crystal, symmetry, system, method, result
Cu2B2SeS3, "C2, no. 5", conduction-band electrons, r²SCAN with spin–orbit coupling, Seebeck coefficient S at T = 300 K and doping concentration 1e+18 cm⁻³ -398 uV/K; Seebeck coefficient S at T = 300 K and doping concentration 1e+19 cm⁻³ -210 uV/K; Seebeck coefficient S at T = 300 K and doping concentration 1e+20 cm⁻³ -91 uV/K; Seebeck coefficient S at T = 300 K and doping concentration 1e+21 cm⁻³ -37 uV/K
gadolinium scandate (GdScO3), "P63/mmc, no. 194", -, r2SCAN meta-GGA, average electron effective mass 0.93 m_e
HfRhAl, Pnma, -, r2SCAN meta-GGA, "bare plasma frequency ωpl 3.60 eV; Fermi-surface rms average of vF 4.23 ×10⁵ m/s; product of electrical resistivity ρ and carrier mean free path λ 17.2 ×10⁻¹⁶ Ω m²; smallest principal plasma frequency 2.80 eV; ωp,max 4.02 eV; ρλ product along the best axis 14.1 ×10⁻¹⁶ Ω m²"
CaZnTeS, "P3m1, no. 156", -, r2SCAN meta-GGA, cell volume per atom 30 Å3/atom
cubic La (111) on top of RuGa2 (010), -, -, r²SCAN+rVV10, shortest film–substrate distance 2.65 Å; interfacial dipole energy -1.51 eV
LaCuPCl, R-3m, -, r²SCAN+rVV10, shortest Cu–P bond length 2.37 Å; shortest La–P bond length 2.87 Å; shortest La–Cl bond length 2.93 Å
Y-Ni-Sn compound YNi2Sn2, "I4/mmm, no. 139", -, r2SCAN meta-GGA, cell volume per atom 20 Å3/atom
Sr-Mg-Ga compound SrMgGa3, "I-4m2, no. 119", -, SevenNet-0 (machine-learned potential), bulk elastic modulus 39 GPa